formula  symmetry  method  remark  result
Mn2Co3Al  Cmmm  HSE06  doubtful  unit cell volume 160.6 Å³; number of atoms in the cell 12
Na2BiCu4O8  Ibam  r2SCAN  -  unit cell volume 733.2 Å³; number of atoms in the cell 60
LuInAl2O6  P-3m1  HISS  -  cell volume V (10 atoms) 109.4 Å³
hexagonal P4O10  R3c  PBE0  -  volume of the conventional unit cell (hexagonal axes) 1536 Å³; number of atoms in the cell 84
AgBa2NaH6  P4/mmm, tetragonal  r2SCAN  -  volume of the unit cell 146.1 Å³; number of atoms in the cell 10
HfGeO4  Pc, monoclinic  SevenNet-0+D3(BJ) (machine-learned potential)  -  unit cell volume (12 atoms) 126.5 Å³
PaNp2S6  Immm  r2SCAN  -  unit cell volume 416.3 Å³; number of atoms in the cell 18
As2F8  P1, triclinic  r2SCAN+D4  -  conventional cell volume (10 atoms) 144.5 Å³
Cu2BaO2  I4/mmm, tetragonal  MACE-MPA-0 (machine-learned potential)  -  unit cell volume (10 atoms) 143.7 Å³
K3TaSeS3  R3c  r2SCAN+rVV10  -  unit cell volume (hexagonal axes, Z = 6) 1413 Å³
Ce2SO3  Pn-3m, cubic  PBEsol  -  volume of the conventional unit cell (Z = 2) 187.1 Å³
AuBSe2  I-42d, tetragonal  r2SCAN  -  volume of the unit cell (16 atoms) 303.6 Å³
Hf  Im-3m  HSE06  -  cell volume (2 atoms) 45.45 Å³; volume per atom 22.72 Å³
As2Se3  P-31c, trigonal  r2SCAN+rVV10  -  volume of the conventional unit cell 485.2 Å³; number of atoms in the cell 20; volume per atom 24.26 Å³
Al2Ga4SbAs5  Cm, monoclinic  PET-OMAD-S (machine-learned potential)  -  conventional cell volume (24 atoms) 569.4 Å³
NaK3Cl8F4  I4/mmm, tetragonal  PET-MAD-S 1.6 (machine-learned potential)  -  volume of the conventional unit cell 743.2 Å³; number of atoms in the cell 32; volume per atom 23.23 Å³
Ni3Pd3GeSi2  P-6, hexagonal  LAK  -  cell volume V (Z = 1) 120.4 Å³
HfY2N2S2  I4/mmm, tetragonal  MACE-MPA-0 (machine-learned potential)  -  unit cell volume 239.3 Å³; number of formula units Z 2; volume per atom 17.09 Å³
Bi2BaO4  C2/m, monoclinic  r2SCAN+rVV10  -  conventional cell volume (28 atoms) 527.2 Å³; volume per atom 18.83 Å³
BaGe3O4  P-62c, hexagonal  WC  -  cell volume (16 atoms) 265.9 Å³
CdMnO2  R-3m  PBE  -  unit-cell volume (hexagonal axes) 148.2 Å³; number of atoms in the cell 12
Co5Ir  P-62m, hexagonal  PBEsol  -  volume of the unit cell (Z = 1) 66.19 Å³
Zn5S2SeTe2  R3m, rhombohedral  Stillinger-Weber (force field)  -  unit-cell volume (hexagonal axes) 718.0 Å³; number of formula units Z 3; volume per atom 23.93 Å³
BaAu3Cd2  Pnma  r2SCAN  -  volume of the unit cell (Z = 4) 597.8 Å³; volume per atom 24.91 Å³
BiCs4SbO5  Cm, monoclinic  PBEsol  -  unit cell volume (Z = 2) 595.5 Å³
cubic BaF2  -  r2SCAN+rVV10  -  cell volume 234.1 Å³; number of atoms in the cell 12
Sn4PbTe5  I4/mmm, tetragonal  SevenNet-l3i5 (machine-learned potential)  -  unit cell volume 669.4 Å³; number of atoms in the cell 20; volume per atom 33.47 Å³
MnPaGe  C2/m, monoclinic  r2SCAN  -  cell volume (Z = 4) 215.5 Å³; volume per atom 17.96 Å³
Bi3Sb2Te5  R-3m  PET-OMat-S (machine-learned potential)  -  unit cell volume (hexagonal axes) 959.4 Å³; number of atoms in the cell 30; volume per atom 31.98 Å³
Mg2TiSiN4  Pmc21  PBEsol  -  volume of the conventional unit cell (Z = 2) 182.1 Å³; volume per atom 11.38 Å³
GaInPSb  R3m, rhombohedral  PBEsol  -  unit cell volume (hexagonal axes) 322.7 Å³; number of atoms in the cell 12
Nb6Mg3O11  P-3m1, trigonal  HSE06  -  volume of the conventional unit cell (Z = 1) 234.2 Å³